DFT results

Task: estimate the r2SCAN+rVV10 result for KNiPaTe₃ (No. 11).
Answer: energy above the convex hull 60 meV per atom, atomisation energy per atom 4.26 eV/atom, DOS at the Fermi level 0.33 per eV per atom, bare electronic specific heat coefficient γ 4.62 mJ/(mol K²), density 6.24 g cm⁻³ and formation energy per atom including spin-orbit coupling -0.899 eV/atom

Task: estimate the DFT-r2SCAN result for Hf₂TaFe (No. 123).
Answer: energy above the convex hull 119 meV per atom, atomisation energy per atom 6.32 eV/atom, DOS at the Fermi level 0.75 per eV per atom, bare electronic specific heat coefficient γ 7.08 mJ/(mol K²), density 13.83 g cm⁻³ and formation energy per atom including spin-orbit coupling 0.010 eV/atom

Task: estimate the DFT-r2SCAN result for YSc4Ag5 (P4/mmm).
Answer: energy above the convex hull 6 meV per atom, atomisation energy per atom 3.73 eV/atom, DOS at the Fermi level 0.66 per eV per atom, bare electronic specific heat coefficient γ 15.7 mJ/(mol K²) and density 6.49 g cm⁻³

Task: estimate the DFT-r2SCAN result for SrPtIn₃ (No. 107).
Answer: energy above the convex hull 33 meV per atom, atomisation energy per atom 3.59 eV/atom, DOS at the Fermi level 0.42 per eV per atom, bare electronic specific heat coefficient γ 4.95 mJ/(mol K²), density 8.10 g cm⁻³ and formation energy per atom including spin-orbit coupling -0.644 eV/atom

Task: estimate the DFT-r2SCAN result for Y2Cu3AgGe4 (P-4m2).
Answer: energy above the convex hull 74 meV per atom, atomisation energy per atom 4.28 eV/atom, DOS at the Fermi level 0.37 per eV per atom, bare electronic specific heat coefficient γ 8.6 mJ/(mol K²) and density 7.27 g cm⁻³

Q: What does r2SCAN+rVV10 give for BaInBi₃ (No. 31)?
A: The energy above the convex hull is 118 meV per atom, the atomisation energy per atom is 2.90 eV/atom, the DOS at the Fermi level is 0.47 per eV per atom, the bare electronic specific heat coefficient γ is 5.55 mJ/(mol K²), the density is 8.21 g cm⁻³ and the formation energy per atom including spin-orbit coupling is -0.405 eV/atom.

Task: estimate the DFT-r2SCAN result for MgCu2In (P63/mmc).
Answer: energy above the convex hull 21 meV per atom, atomisation energy per atom 3.08 eV/atom, DOS at the Fermi level 0.27 per eV per atom, bare electronic specific heat coefficient γ 2.52 mJ/(mol K²) and density 6.71 g cm⁻³

Q: What does DFT-r2SCAN give for YPt₇Si₂ (No. 139)?
A: The energy above the convex hull is 0.0 meV per atom, the atomisation energy per atom is 6.24 eV/atom, the DOS at the Fermi level is 0.27 per eV per atom, the bare electronic specific heat coefficient γ is 6.3 mJ/(mol K²), the density is 15.52 g cm⁻³ and the formation energy per atom including spin-orbit coupling is -0.871 eV/atom.

Task: estimate the DFT-r2SCAN result for W₂Fe (No. 140).
Answer: energy above the convex hull 263 meV per atom, atomisation energy per atom 6.60 eV/atom, DOS at the Fermi level 0.65 per eV per atom, bare electronic specific heat coefficient γ 4.56 mJ/(mol K²), density 16.68 g cm⁻³ and formation energy per atom including spin-orbit coupling 0.267 eV/atom

Task: estimate the DFT-r2SCAN result for Cs₂PaU₃O₁₂ (No. 166).
Answer: energy above the convex hull 10 meV per atom, atomisation energy per atom 6.53 eV/atom, DOS at the Fermi level 0.60 per eV per atom, bare electronic specific heat coefficient γ 25.4 mJ/(mol K²), density 6.59 g cm⁻³ and formation energy per atom including spin-orbit coupling -3.340 eV/atom

Task: estimate the DFT-r2SCAN result for Ba₂Sr₂Zn (No. 139).
Answer: energy above the convex hull 7 meV per atom, atomisation energy per atom 1.91 eV/atom, DOS at the Fermi level 0.85 per eV per atom, bare electronic specific heat coefficient γ 10.00 mJ/(mol K²) and density 3.48 g cm⁻³

Task: estimate the DFT-r2SCAN result for VNi₃Pd₂ (No. 65).
Answer: energy above the convex hull 67 meV per atom, atomisation energy per atom 4.58 eV/atom, DOS at the Fermi level 0.87 per eV per atom, bare electronic specific heat coefficient γ 12.36 mJ/(mol K²) and density 9.90 g cm⁻³